First-principles data

[WC] SnSe (Pm-3m), cell parameters taken from SnTe: average DOS within approximately ±0.2 eV of the Fermi level = 0.536 states/eV per atom, average vF = 5.331 10⁵ m/s
[optB88-vdW] PdO2F5 (P1), at 0.5 GPa: average DOS within approximately ±0.2 eV of the Fermi level = 0.681 states/eV per atom
[r²SCAN] HfTiMnRh (P4mm), (110) surface, slab thickness = 10.9 Å (remark: doubtful): average DOS within approximately ±0.2 eV of the Fermi level = 0.514 states/eV per atom, spin polarisation near the Fermi level = -28.78 %, maximum local spin moment = 3.566 Bohr magnetons
[r²SCAN] SbTe (Fm-3m), cell parameters taken from AsTe: average DOS within approximately ±0.2 eV of the Fermi level = 0.470 states/eV per atom, average vF = 16.01 10⁵ m/s
[GGA-PBEsol] Y3Sb2Te (P-3m1), (11-20) surface, slab thickness = 8.6 Å: average DOS within approximately ±0.2 eV of the Fermi level = 0.481 states/eV per atom
[HSE] V2Ni3 (I4/mmm), cell parameters taken from V2Pd3: average DOS within approximately ±0.2 eV of the Fermi level = 0.764 states/eV per atom
[HSEsol] Mg2AgAu4 (I4/mmm): average DOS within approximately ±0.2 eV of the Fermi level = 0.281 states/eV per atom
[revTPSS] Sn3Ge3Si2 (R3m): average DOS within approximately ±0.2 eV of the Fermi level = 0.157 states/eV per atom
[r²SCAN] Sc4Ag2CuAl (R-3m), (11-20) surface, slab thickness = 7.1 Å: average DOS within approximately ±0.2 eV of the Fermi level = 0.869 states/eV per atom
[r²SCAN] Pt5AlGe (P4/mmm): average DOS within approximately ±0.2 eV of the Fermi level = 0.433 states/eV per atom
[HSE] AlCu (P6/mmm), -1.2% uniaxial strain along [1-100]: average DOS within approximately ±0.2 eV of the Fermi level = 0.254 states/eV per atom, energy difference ΔE with respect to the unstrained lattice = 0.364 meV/atom, uniaxial stress (+ tensile, − compressive) = -1.225 GPa
[r2SCAN+SOC] MoWSi2C4 (P3m1): average DOS within approximately ±0.2 eV of the Fermi level = 0.409 states/eV per atom